Simulation summary

Crystal, Symmetry, Functional, Result
Sr2FeN2, I4/mmm, DFT-r2SCAN, conventional cell volume (Z = 2) 185.6 Å³
orthorhombic AuBa₂Sb, "Amm2, no. 38", PET-OMat-S (machine-learned potential), conventional cell volume 304.1 Å³; number of atoms in the cell 8
tetragonal Hf₃NiRu₂, "P4/mmm, no. 123", MACE-MPA-0 (machine-learned potential), conventional cell volume 100.4 Å³; number of atoms in the cell 6
triclinic Br₃ClH₃I₂LiNa₂, "P1, no. 1", DFT-PBEsol, conventional cell volume (12 atoms) 336.7 Å³
Ti4MnIn2Ga, Pmmm, DFT-r2SCAN, conventional cell volume 140.2 Å³; number of atoms in the cell 8
AlB2-type B₂Lu, -, r²SCAN+rVV10, conventional cell volume (Z = 1) 33.12 Å³
hexagonal BMg₃N₃, -, r²SCANh, conventional cell volume 172.2 Å³; number of atoms in the cell 14; volume per atom 12.30 Å³
tetragonal Ca₂CuSb, "I4/mmm, no. 139", DFT-r2SCAN, conventional cell volume (Z = 2) 204.8 Å³
triclinic Au₄InPd, "P1̄, no. 2", SevenNet-l3i5 (machine-learned potential), conventional cell volume (6 atoms) 108.8 Å³
Ru3(CO)6Cl6·8H2O, P-1, r²SCAN+rVV10, conventional cell volume 555.3 Å³; number of formula units Z 1; volume per atom 12.34 Å³
cubic Ca₂MgMoO₆, "Fm3̄m, no. 225", PET-MAD-S 1.6 (machine-learned potential), conventional cell volume 469.1 Å³; number of formula units Z 4
tetragonal Si₃V₅, "I4/mcm, no. 140", LAK, conventional cell volume 425.0 Å³; number of formula units Z 4
monoclinic Ag₃Cl₆Cu₂Na, "C2, no. 5", GFN1-xTB (tight binding), conventional cell volume 588.7 Å³; number of atoms in the cell 24
orthorhombic La₂O₅Sr₂, "Cmcm, no. 63", DFT-PBEsol, conventional cell volume (36 atoms) 614.5 Å³
trigonal Ga₄SSe₂Te, "P3m1, no. 156", PBE+D3, conventional cell volume 208.4 Å³; number of formula units Z 1
monoclinic As₄Co₂Ge₂Os, "P2₁/c, no. 14", DFT-r2SCAN, conventional cell volume 284.0 Å³; number of formula units Z 2; volume per atom 15.78 Å³